Computed values

Cs2PdSe2 (space group Immm) was studied in r2SCANh, where its calculated smallest direct gap equals 2.189 eV.
Within HSE06, a randomly substituted solid solution of Cd0.893Mg0.107SiAs2 (space group I-42d) is found to have a calculated band gap with spin-orbit coupling of 1.49 eV.
Ba2ScPuO6 (space group Fm-3m) was studied in r2SCAN, where its bulk over shear modulus equals 1.94, its longitudinal sound speed equals 5.71 km/s, its transverse sound speed equals 3.16 km/s, its mean sound speed equals 3.52 km/s, its Debye temperature equals 423 K and its minimum lattice thermal conductivity equals 1.1 W/(m K).
Within HSE06 + spin-orbit coupling, the InAlN (In fraction 0.0625)/AlGaN (Al fraction 0.75) interface (substrate: In0.0625Al0.9375N(0001)) is found to have an electron barrier from the first layer into the second of -0.017 eV, a calculated first layer's gap of 4.946 eV and a calculated second layer's gap of 4.876 eV.
Within r2SCAN, ordered Hf0.25Zr0.75O2 (space group P2/m) is found to have a density of 6.277 g/cm³, a mean distance to the nearest neighbour of 2.098 Å, a lattice constant a of 4.860 Å, a lattice constant b of 3.248 Å, a lattice constant c of 9.722 Å and a β of the conventional cell of 90.06 °.
KV4O10 (space group Cmcm) was studied in HSE06, where its sizes of the largest moments within atomic spheres (V) equals 0.31 μB.
TaAu (space group Cmme) was studied in HSE06, where its lowest optical phonon at the zone centre (negative if imaginary) equals 39.06 cm⁻¹.
CrGeVO6 (space group P4_2nm) was studied in r2SCAN+U shifted to the HSE06 gap, where its refractive index at long wavelengths equals 2.61, its electronic permittivity equals 6.81, its refractive index at 589 nm equals 3.27, its birefringence at long wavelengths equals 0.116, its birefringence at 589 nm equals 0.292 and its onset of direct absorption at 1 per μm equals 2.07 eV.
SrCa3Pt (space group Pm-3m) was studied in BEEF-vdW, where its Poisson's ratio (Hill average) equals 0.253, its longitudinal speed of sound in a polycrystal equals 3.644 km/s, its transverse speed of sound in a polycrystal equals 2.096 km/s and its elastic Debye temperature equals 205.2 K.
Sr3ScIn12 (space group P4/mmm) was studied in r2SCAN, where its reflectance (450 nm) equals 72 %, its reflectance (550 nm) equals 78 %, its reflectance (633 nm) equals 79 % and its reflectance (650 nm) equals 79 %.
AgIn3P2Se2 (space group P-4m2) was studied in HSE06, where its calculated band gap equals 0.94 eV.
Within r2SCAN, YAl3 (space group P6_3/mmc) is found to have a calculated band gap of 0.00 eV.